Simulation summary

| crystal | symmetry | system | functional | remark | result |
|---|---|---|---|---|---|
| Ag5 Cu1 Se4 | Immm | - | r2SCAN | - | colour CIELAB (L*) 58; colour CIELAB (a*) -3; colour CIELAB (b*) -8; colour CIELAB (C*) 8 |
| CaAgSi2 | Pnma | - | r2SCAN | - | colour CIELAB (L*) 70; colour CIELAB (a*) 2; colour CIELAB (b*) -1; colour CIELAB (C*) 3 |
| C1 Ge4 Si3 | P3m1 | - | MS2 | - | density of states within about 0.2 eV of the Fermi level 0.057 states/eV per atom |
| BaPdBi3 | Pmn21 | - | r2SCAN+rVV10 | - | interband ε2 (0.5 eV) 55; interband ε2 (0.75 eV) 34; interband ε2 (1 eV) 35; interband ε2 (1.25 eV) 25; interband ε2 (1.5 eV) 23; interband ε2 (2 eV) 19 |
| ordered Zn<sub>0.25</sub>Cd<sub>0.75</sub>Te | I-42m | - | AM05 | doubtful: it includes the strain energy of another functional's geometry | formation energy -0.41 eV/atom |
| Si<sub>0.84375</sub>Ge<sub>0.09375</sub>Sn<sub>0.0625</sub>–Si heterointerface, coherently strained to (110)-oriented Si<sub>0.75</sub>Ge<sub>0.25</sub> | - | - | HSE06 + spin-orbit coupling | - | electron barrier from the first layer into the second -0.052 eV; hole barrier from the first layer into the second 0.228 eV; calculated first layer's gap 0.876 eV; calculated second layer's gap 1.052 eV |
| Cu1 In1 Ni1 Pt1 | F-43m | - | r2SCAN | - | electrons per atom (filled shells, In 5s) 1.2; band centre from the Fermi level (filled shells, In 5s) -6.87 eV; electrons per atom (filled shells, In 5p) 2.5; band centre from the Fermi level (filled shells, In 5p) -4.08 eV |
| NbSi<sub>2</sub>/diamond(111) | - | - | r2SCAN with HSE06 band edges | this method failed its lab check | electron barrier 4.10 eV; hole barrier 1.19 eV |
| ZrAu4 | I4/m | - | r2SCAN | - | reflectance (450 nm) 52 %; reflectance (550 nm) 52 %; reflectance (633 nm) 58 %; reflectance (650 nm) 59 % |
| Rh5 Sb3 Sr1 | Cmcm | - | r2SCAN | - | field gradient Vzz (Sr) -0.72 ×10²¹ V/m²; field gradient's asymmetry (Sr) 0.91; quadrupole coupling size (Sr) 5.31 MHz; highest NQR line (Sr) 0.823 MHz |
| Au1 Fe1 Rh1 | Cmcm | - | r2SCAN | - | unscreened plasma energy of free electrons 4.97 eV; least unscreened plasma energy over polarisations 4.67 eV; plasmonic quality −ε1/ε2 at 633 nm 0.21; sunlight absorbed by an opaque piece 35 %; daylight through a 10 nm film 20 %; width of hyperbolic range 0.00 eV |
| B1 Co4 Tb1 | P6/mmm | - | r2SCAN | metallic, and in good metals electrons carry most of the heat | bulk over shear modulus 2.16; longitudinal sound speed 5.44 km/s; transverse sound speed 2.91 km/s; mean sound speed 3.25 km/s; Debye temperature 419 K; minimum lattice thermal conductivity 1.2 W/(m K) |
| As2 Mg1 Mn1 O7 | P2<sub>1</sub>/c | - | r2SCAN+U | - | field gradient Vzz (Mg) 0.63 ×10²¹ V/m²; field gradient's asymmetry (Mg) 0.97; quadrupole coupling size (Mg) 3.04 MHz; highest NQR line (Mg) 0.808 MHz; field gradient Vzz (Mn) 5.95 ×10²¹ V/m²; field gradient's asymmetry (Mn) 0.09 |
| Ca1 Ga6 Ni1 | P4/mmm | - | r2SCAN | - | nearest neighbours (Ga–Ga) 2.41 Å; nearest neighbours (Ni–Ga) 2.47 Å; nearest neighbours (Ca–Ga) 3.19 Å |
| ordered Fe<sub>7</sub>Ga<sub>0.5</sub>Al<sub>0.5</sub> | Cmmm | - | r2SCAN | - | electrons per atom (filled shells, Al 3p) 2.7; band centre from the Fermi level (filled shells, Al 3p) -3.89 eV |
| NbNiB2 | Pnma | - | r2SCAN | - | plasma frequency 3.69 eV; rms Fermi velocity 3.46 ×10⁵ m/s; resistivity times mean free path 13.3 ×10⁻¹⁶ Ω m²; lowest plasma frequency 3.62 eV; highest plasma frequency 3.83 eV; resistivity times mean free path along best axis 12.1 ×10⁻¹⁶ Ω m² |
| Ge1 Ni1 Si1 Y1 | Cmcm | - | PET-OMat-S (machine-learned potential) | - | volume 17.0 Å³/atom |
| amorphous Al2O3 | - | interstitial O, mean over sites, Fermi level at the valence band's top, against O2 molecules | HSE06 | this method failed its lab check; a learned potential made the glass | formation energy (charge +1) 0.32 eV; formation energy (charge 0) 1.01 eV; formation energy (charge -1) 3.20 eV; formation energy (charge -2) 4.94 eV |
| Cu3Sc2InO6 | C2/m | - | PBEsol | doubtful: it relaxed to a cell whose proportions differ from the given one's by over 8% | electron effective mass 0.74 m_e |
| Ir4 Pd1 Ta5 | P4/mmm | - | r2SCAN | - | absorption of a small sphere in water (400 to 700 nm) 11 μm²/μm³; absorption of a small sphere in water (700 to 1350 nm) 6.9 μm²/μm³ |
| AlAsS3 | C2/m | - | r2SCAN+rVV10 | - | nearest neighbours (As–S) 2.27 Å; nearest neighbours (Al–S) 2.29 Å |
| As1 C1 Cr2 | P6<sub>3</sub>/mmc | - | r2SCAN | - | largest atomic moment 2.02 μB; magnetisation 0.00 T; size of the spin polarisation at Fermi level 0.00 %; lead of parallel spins over the best other order -147 meV per magnetic atom |
| Cu1 O3 Sr2 | Immm | (001) in-plane biaxial strain of +2.4% | PBEsol | - | lowest optical phonon at the zone centre (negative if imaginary) 115.9 cm⁻¹ |
| O3 Sr1 Ti1 | R-3c | Nb replacing Ti (Nb<sub>Ti</sub>) | r2SCAN with HSE06 band edges | further charges may be stable; By its imaginary polar vibration the perfect crystal would distort at 0 K, and these numbers are for the undistorted form | transition level above valence band (+1/0) 3.40 eV; transition level below conduction band (+1/0) 0.00 eV |